DFT results

ZrNH (No. 131)
functional: OFR2
volume of the unit cell: 62.58 Å³
number of formula units Z: 2

CaMgGe2O6 (C2/c)
functional: r²SCAN
volume of the unit cell: 474.8 Å³
number of formula units Z: 4

ordered Mg0.25Cd0.25Zn0.5O (No. 38)
functional: GGA-PBE
cell volume V (16 atoms): 224.4 Å³
volume per atom: 14.03 Å³

intermetallic MoCo3 (No. 221)
functional: GGA-PBEsol
cell volume: 44.38 Å³
number of formula units Z: 1

YNiPtSi2 (P4/nmm)
functional: r²SCAN
unit cell volume: 161.0 Å³
number of atoms in the cell: 10
volume per atom: 16.10 Å³

Zr2SSe2Te (Cm)
functional: rVV10
cell volume V: 325.4 Å³
number of formula units Z: 2

MgGeAl2In2O8 (No. 8)
functional: GGA-PBEsol
unit cell volume: 319.8 Å³
number of atoms in the cell: 28

Al2SeS (P-6m2)
functional: PBE+D3(BJ)
cell volume: 184.0 Å³
number of atoms in the cell: 8

Ga8Ti8O27S (No. 1)
functional: HSE
conventional cell volume: 535.9 Å³
number of atoms in the cell: 44

alpha-cobalt (No. 194)
functional: GGA-PBEsol
unit cell volume (2 atoms): 20.72 Å³
volume per atom: 10.36 Å³

intermetallic Ag4CuIn3 (No. 156)
functional: GGA-PBEsol
conventional cell volume (Z = 1): 146.7 Å³

calcium magnesium gold telluride (Ca3Mg2Au2Te2) (No. 166)
functional: r2SCAN+rVV10
unit cell volume (hexagonal axes, Z = 3): 746.3 Å³
volume per atom: 27.64 Å³

copper silicide (Cu2Si3) (No. 164)
functional: GGA-PBEsol
unit cell volume (Z = 1): 71.93 Å³

intermetallic Sc4Cu3Ag (No. 229)
functional: PET-OMAD-S (machine-learned potential)
cell volume: 276.6 Å³
number of formula units Z: 2

Pt2Ir2SiGe3 (No. 6)
functional: GGA-PBEsol
unit cell volume: 123.8 Å³
number of formula units Z: 1

intermetallic Ag3Zn (No. 166)
functional: GGA-PBEsol
unit cell volume (hexagonal axes): 192.6 Å³
number of formula units Z: 3

Pb2ZrO2Se2 (No. 139)
functional: r2SCAN+SOC
cell volume V: 287.2 Å³
number of formula units Z: 2

MnPd12Au8In3 (P3m1)
functional: r²SCAN
volume of the conventional unit cell (Z = 1): 392.6 Å³

CaHfPt2 (Amm2)
functional: DFT-LDA
cell volume: 151.8 Å³
number of formula units Z: 2
volume per atom: 18.98 Å³

ordered PtSi0.75Ge0.25 (No. 6)
functional: r2SCAN+rVV10
unit cell volume (8 atoms): 122.2 Å³

tetragonal copper ferrite (No. 141)
functional: r2SCAN+U
unit cell volume (28 atoms): 297.4 Å³

simple cubic tin
functional: GGA-PBEsol
unit-cell volume (1 atom): 27.73 Å³

strontium cadmium nitride (SrCd2N2) (No. 164)
functional: r²SCAN
volume of the conventional unit cell (5 atoms): 83.32 Å³
volume per atom: 16.66 Å³

LiLaRhSi2 (F222)
functional: HSE03
unit cell volume (20 atoms): 352.9 Å³
volume per atom: 17.64 Å³